formula	symmetry	theory	result
melilite-type Be2Pr2GeO7	-	r²SCAN	isochoric heat capacity (50 K) 25 J/(mol K); isochoric heat capacity (100 K) 77 J/(mol K); isochoric heat capacity (200 K) 158 J/(mol K); isochoric heat capacity (298 K) 209 J/(mol K); isochoric heat capacity (600 K) 269 J/(mol K); isochoric heat capacity (1000 K) 287 J/(mol K)
SrVMoO6	P1	r2SCAN+U	vibrational entropy (50 K) 16.2 J/(mol K); vibrational entropy (100 K) 52.2 J/(mol K); vibrational entropy (200 K) 123.3 J/(mol K); vibrational entropy (298 K) 184.5 J/(mol K); vibrational entropy (600 K) 317.7 J/(mol K); vibrational entropy (1000 K) 425.7 J/(mol K)
CdZn3O4	P3m1	r2SCAN, harmonic, at constant volume	harmonic heat capacity at 298 K by r2SCAN 163.2 J/(mol K)
rhombohedral NiPt2Si3	#160	PBEsol+DMFT	electronic heat capacity coefficient γ 6.024 mJ/(mol K²)
Nb2RuPd	P4/mmm	r²SCAN	energy above hull 111 meV/atom; cohesive energy 6.05 eV/atom; states at Fermi level 0.82 per eV per atom; unenhanced Sommerfeld coefficient 7.76 mJ/(mol K²); density 10.29 g/cm³
Be4CdSSe4	Imm2	PET-OMAD-S (machine-learned potential)	lowest optical phonon at the zone centre (negative if imaginary) 63.90 cm⁻¹; mean linear thermal expansion coefficient at 300 K 6.903 10⁻⁶/K; mean Grüneisen parameter at 300 K 0.787; heat capacity at constant pressure at 300 K 206.6 J/(mol K); entropy at 298.15 K 249.6 J/(mol K)
monoclinic AlPt2Ca2	#15	r²SCAN	energy above hull 0.0 meV/atom; cohesive energy 4.91 eV/atom; states at Fermi level 0.33 per eV per atom; unenhanced Sommerfeld coefficient 3.85 mJ/(mol K²); density 7.75 g/cm³; formation energy with spin-orbit coupling -1.062 eV/atom
AgAu2BiO	P1	PET-MAD, harmonic, on a structure that the potential relaxed and DFT didn't	ratio of the lowest phonon gap's upper edge to its lower (1 if there is no gap) by a learned potential 1.03; zero-point energy by a learned potential 26.5 meV per atom; vibrational entropy at 298 K by a learned potential 217.0 J/(mol K)